Simulation summary

| Crystal | Symmetry | System | Theory | Result |
|---|---|---|---|---|
| tetragonal TmBi<sub>2</sub>O<sub>4</sub>Cl | P4/mmm | at a temperature of 600 K | r²SCAN | median speed (heat carriers along the worst direction) 1.3 km/s; median lifetime (heat carriers along the worst direction) 11 ps |
| monoclinic Ge<sub>3</sub>AsP<sub>2</sub> | C2/m | at a temperature of 300 K | r2SCAN+rVV10 | median speed (heat carriers along the worst direction) 0.78 km/s; median lifetime (heat carriers along the worst direction) 64 ps |
| tetragonal LaZnSbO | P4/nmm | at a temperature of 300 K | r²SCAN | median speed (heat carriers along the best direction) 1.8 km/s; median lifetime (heat carriers along the best direction) 7.2 ps |
| α-Na2PtO3 | C2/c | at 600 K | r²SCAN | median speed (heat carriers along the best direction) 2.5 km/s; median lifetime (heat carriers along the best direction) 5.3 ps |
| triclinic SrAuF<sub>6</sub> | P-1 | at a temperature of 300 K | r²SCAN | median speed (heat carriers along the best direction) 1.6 km/s; median lifetime (heat carriers along the best direction) 2.6 ps |
| MnGe2F6 | P21/c | at 300 K | r2SCAN+U | median speed (heat carriers along the worst direction) 1.1 km/s; median lifetime (heat carriers along the worst direction) 4.0 ps |
| CrVS4 | P-6m2 | at 300 K | r2SCAN+rVV10 | median speed (heat carriers along the worst direction) 1.8 km/s; median lifetime (heat carriers along the worst direction) 54 ps |
| Hg2WO4 | C2/c | at 600 K | r2SCAN+rVV10 | median speed (heat carriers along the best direction) 1.8 km/s; median lifetime (heat carriers along the best direction) 6.1 ps |
| AlCrS3 | Pnma | at 300 K | r²SCAN | median speed (heat carriers along the best direction) 2.7 km/s; median lifetime (heat carriers along the best direction) 22 ps |
| monoclinic LaYO<sub>2</sub>Se | P2<sub>1</sub>/m | at a temperature of 300 K | r²SCAN | median speed (heat carriers along the best direction) 1.9 km/s; median lifetime (heat carriers along the best direction) 8.0 ps |
| KBe2B3O7 | C2/c | at 600 K | r²SCAN | median speed (heat carriers) 3.0 km/s |
| trigonal CaSnTeO<sub>6</sub> | P312 | at a temperature of 600 K | r²SCAN | median speed (heat carriers along the worst direction) 1.6 km/s; median lifetime (heat carriers along the worst direction) 7.2 ps |
| tetragonal thulium oxide iodide | P4/nmm | at a temperature of 300 K | r2SCAN+rVV10 | median speed (heat carriers along the worst direction) 1.2 km/s; median lifetime (heat carriers along the worst direction) 46 ps |
| rhombohedral VSb<sub>3</sub>Se<sub>8</sub> | R-3m | at a temperature of 600 K | r2SCAN+rVV10 | median speed (heat carriers along the worst direction) 1.2 km/s; median lifetime (heat carriers along the worst direction) 32 ps |
| 2H-LiNbS<sub>2</sub> | - | at a temperature of 300 K | r²SCAN | median speed (heat carriers along the best direction) 2.9 km/s; median lifetime (heat carriers along the best direction) 12 ps |
| monoclinic Ba<sub>2</sub>InSbO | P2<sub>1</sub>/m | at a temperature of 300 K | r2SCAN+rVV10 | median speed (heat carriers along the best direction) 1.4 km/s; median lifetime (heat carriers along the best direction) 11 ps |
| KMnP | P4/nmm | at 600 K | r²SCAN | median speed (heat carriers along the best direction) 2.4 km/s; median lifetime (heat carriers along the best direction) 7.3 ps |
| NdTa7O19 | P-6c2 | at 300 K | r²SCAN | median speed (heat carriers along the best direction) 2.9 km/s |
| orthorhombic HoSI | Pmmn | at a temperature of 600 K | r2SCAN+rVV10 | median speed (heat carriers along the best direction) 1.3 km/s; median lifetime (heat carriers along the best direction) 4.0 ps |
| trigonal K<sub>2</sub>Sn<sub>2</sub>Si<sub>2</sub>O<sub>7</sub> | P-3m1 | at a temperature of 300 K | r²SCAN | median speed (heat carriers along the worst direction) 2.1 km/s; median lifetime (heat carriers along the worst direction) 8.5 ps |
| CuMgO2 | I41/amd | at 300 K | r²SCAN | median speed (heat carriers along the best direction) 3.8 km/s; median lifetime (heat carriers along the best direction) 18 ps |
| Li2Nb2SeS3 | P3m1 | at 300 K | r²SCAN | median speed (heat carriers along the best direction) 2.5 km/s; median lifetime (heat carriers along the best direction) 10 ps |
| rhombohedral ordered Mg<sub>0.5</sub>Hg<sub>0.5</sub>Se | R3m | at a temperature of 300 K | r2SCAN+rVV10 | median speed (heat carriers along the best direction) 1.7 km/s; median lifetime (heat carriers along the best direction) 4.4 ps |
| monoclinic La<sub>3</sub>SbO<sub>3</sub> | C2/m | at a temperature of 300 K | r²SCAN | median speed (heat carriers along the worst direction) 1.5 km/s; median lifetime (heat carriers along the worst direction) 12 ps |
| orthorhombic K<sub>2</sub>NaAlAs<sub>2</sub> | Ibam | at a temperature of 300 K | r2SCAN+rVV10 | median speed (heat carriers along the best direction) 1.7 km/s; median lifetime (heat carriers along the best direction) 6.6 ps |
| triclinic CaCrP<sub>2</sub>O<sub>7</sub> | P-1 | at a temperature of 600 K | r2SCAN+U | median speed (heat carriers along the worst direction) 1.7 km/s; median lifetime (heat carriers along the worst direction) 1.9 ps |
| tetragonal thorium nitride iodide | P4/nmm | at a temperature of 300 K | r2SCAN+rVV10 | median speed (heat carriers along the worst direction) 0.66 km/s; median lifetime (heat carriers along the worst direction) 19 ps |
| hexagonal Ba<sub>3</sub>InCl<sub>3</sub>F<sub>6</sub> | P6<sub>3</sub>/m | at a temperature of 300 K | r²SCAN | median speed (heat carriers along the worst direction) 1.5 km/s; median lifetime (heat carriers along the worst direction) 11 ps |
| orthorhombic BaMgTe<sub>2</sub>O<sub>7</sub> | Ama2 | at a temperature of 600 K | r²SCAN | median speed (heat carriers along the worst direction) 2.2 km/s; median lifetime (heat carriers along the worst direction) 14 ps |
| rhombohedral copper(I) ferrite | - | at a temperature of 300 K | r2SCAN+U | median speed (heat carriers along the best direction) 3.7 km/s; median lifetime (heat carriers along the best direction) 17 ps |
| monoclinic ZnSnO<sub>2</sub> | C2/m | at a temperature of 300 K | r²SCAN | median speed (heat carriers along the worst direction) 0.90 km/s; median lifetime (heat carriers along the worst direction) 4.1 ps |
| rhombohedral CaPt(BO<sub>3</sub>)<sub>2</sub> | R-3 | at a temperature of 600 K | r²SCAN | median speed (heat carriers along the worst direction) 2.2 km/s; median lifetime (heat carriers along the worst direction) 10 ps |